{"formula": "MnHg2Sn2", "sg": "Fmmm, no. 69", "xc": "WC", "remark": "another spin order may be lower", "net magnetisation [μB per formula unit]": 0.91}
{"formula": "MnInSn", "sg": "Pmmm, no. 47", "xc": "r2SCAN meta-GGA", "net magnetisation [μB per formula unit]": 0.00}
{"formula": "SrNiAlSi2", "sg": "R-3m", "xc": "r2SCAN meta-GGA", "net magnetisation [μB per formula unit]": 0.00}
{"formula": "Ga4V2O11", "sg": "P213, no. 198", "xc": "r2SCAN meta-GGA", "net magnetisation [μB per formula unit]": 0.00}
{"formula": "SrBiVO5", "sg": "Pbca, no. 61", "xc": "r2SCAN+U", "net magnetisation [μB per formula unit]": 0.00}
{"formula": "Ta2Ag9Ni", "sg": "P4/mmm, no. 123", "xc": "GGA-PBEsol", "remark": "doubtful; another spin order may be lower", "net magnetisation [μB per formula unit]": 2.86}
{"formula": "Fe2CoPt3Ni2", "sg": "Cmmm, no. 65", "xc": "WC", "remark": "another spin order may be lower", "net magnetisation [μB per formula unit]": 10.12}
{"formula": "SbVSe4", "sg": "P-6m2, no. 187", "xc": "PBE+D3(BJ)", "remark": "another spin order may be lower", "net magnetisation [μB per formula unit]": 0.92}
{"formula": "CaY2C6", "sg": "C2/m, no. 12", "xc": "r2SCAN meta-GGA", "net magnetisation [μB per formula unit]": 0.00}
{"formula": "MnNbBr6", "sg": "P-31m, no. 162", "xc": "r2SCAN+U+rVV10", "remark": "the magnetic order is undecided", "net magnetisation [μB per formula unit]": 4.0}
{"formula": "pyrite copper ditelluride", "xc": "r2SCAN meta-GGA", "net magnetisation [μB per formula unit]": 0.00}
{"formula": "Mg2PtGa", "sg": "F-43m, no. 216", "xc": "r2SCAN meta-GGA", "net magnetisation [μB per formula unit]": 0.00}
{"formula": "Na7LiCa8As8", "sg": "F-43m, no. 216", "xc": "HSE06 hybrid DFT", "net magnetisation [μB per formula unit]": 0.00}
{"formula": "BaPd2Al3", "sg": "Cmcm, no. 63", "xc": "r2SCAN+rVV10", "net magnetisation [μB per formula unit]": 0.00}
{"formula": "Zr5Sn4", "sg": "P63/mcm, no. 193", "xc": "r2SCAN meta-GGA", "net magnetisation [μB per formula unit]": 0.00}
{"formula": "Na5CuO2S", "sg": "P4/mmm, no. 123", "xc": "r2SCAN meta-GGA", "net magnetisation [μB per formula unit]": 0.00}
{"formula": "Cu5AlTe4", "sg": "I-42m", "xc": "r2SCAN+rVV10", "net magnetisation [μB per formula unit]": 0.00}
{"formula": "Lu2ZrO5", "sg": "Cmcm, no. 63", "xc": "r2SCAN0", "net magnetisation [μB per formula unit]": 0.00}
{"formula": "Al2CrTeO8", "sg": "Cmmm, no. 65", "xc": "HSE06 hybrid DFT", "remark": "another spin order may be lower", "net magnetisation [μB per formula unit]": 2.00}
{"formula": "2H-niobium disulphide", "sg": "P63/mmc, no. 194", "xc": "rev-vdW-DF2", "net magnetisation [μB per formula unit]": 0.00}
{"formula": "VFeRuAl", "sg": "F-43m, no. 216", "xc": "r2SCAN meta-GGA", "net magnetisation [μB per formula unit]": 0.00}
{"formula": "La3Sn2", "sg": "P4/mbm, no. 127", "xc": "r2SCAN meta-GGA", "net magnetisation [μB per formula unit]": 0.86}
{"formula": "WO3 (tungsten(VI) oxide)", "sg": "P31m, no. 157", "xc": "r2SCAN+U", "net magnetisation [μB per formula unit]": 0.00}
{"formula": "Ca3ScAlSb4", "sg": "Pbam, no. 55", "xc": "r2SCAN meta-GGA", "net magnetisation [μB per formula unit]": 0.00}
{"formula": "GdSc2O4", "sg": "Cmcm, no. 63", "xc": "GGA-PBE", "net magnetisation [μB per formula unit]": 0.00}
{"formula": "HfMoN2", "sg": "P-6m2, no. 187", "xc": "HSE06 hybrid DFT", "net magnetisation [μB per formula unit]": 0.00}
{"formula": "Cd2Fe3Si", "sg": "R-3m, no. 166", "xc": "HISS", "remark": "another spin order may be lower", "net magnetisation [μB per formula unit]": 8.52}
{"formula": "AuCrF7", "sg": "C2/c", "xc": "r2SCAN+U+rVV10", "net magnetisation [μB per formula unit]": 0.00}
{"formula": "UAu4Zn2", "sg": "I4/mmm, no. 139", "xc": "r2SCAN meta-GGA", "net magnetisation [μB per formula unit]": 0.00}
{"formula": "BaSiF6 (barium fluorosilicate)", "sg": "R-3m, no. 166", "xc": "r2SCAN+rVV10", "net magnetisation [μB per formula unit]": 0.00}
{"formula": "Ti2Rh4Sn3", "sg": "R-3m, no. 166", "xc": "r2SCAN meta-GGA", "net magnetisation [μB per formula unit]": 1.88}
{"formula": "β-SrBr2", "sg": "Fm-3m", "xc": "r2SCAN meta-GGA", "net magnetisation [μB per formula unit]": 0.00}